Lu2Ba3S6 [#139]
functional: MACE-MPA-0 (machine-learned potential)
unit cell volume (Z = 2): 652.4 Å³